Calculated properties

## scandium monocarbide (ScC) [#139]
DFT (r2SCAN) results
net moment: 0.00 μB/formula unit

## InGa₇O₁₁F₂ [#12]
DFT (r2SCAN) results
net moment per formula unit: 0.00 μB

## Mn₂FePd₆ intermetallic [#69]
N12 results
remark: not the ground state
total magnetic moment: 12.19 μB/formula unit

## barium calcium selenide (BaCa₄Se₅) [#166]
r²SCAN+rVV10 results
net magnetic moment: 0.00 μB/formula unit

## TiIrBe intermetallic [#189]
DFT (PBE) results
net magnetic moment: 0.00 μB per formula unit

## scandium niobium carbide (Sc₆Nb₃C₈) [#162]
DFT (LDA) results
magnetic moment: 0.00 μB per formula unit

## thorium nickel sulfide (Th₂Ni₃S₂) [#63]
DFT (r2SCAN) results
magnetic moment: 0.00 μB/formula unit

## SbTe5 [P2/m]
optB86b-vdW results
magnetic moment per formula unit: 0.00 μB

## PH₃Cl₂ [#160]
r²SCAN+D4 results
magnetic moment: 0.00 μB/formula unit

## CsHoS2 [R-3m]
DFT (r2SCAN) results
remark: 4f moments left out
net moment: 0.00 μB/formula unit

## La₈Co₃Ir₂ intermetallic [#12]
DFT (r2SCAN) results
total magnetic moment: 0.00 μB/formula unit

## ilmenite-type zinc metatitanate [#148]
DFT (r2SCAN) results
magnetic moment: 0.00 μB per formula unit